Calculated properties

1. Mg2Bi2AsP (space group C2): DFT-HSE06 average distance from P to its 2 nearest neighbors 2.550 Å, average distance from Bi to its 2 nearest neighbors 2.701 Å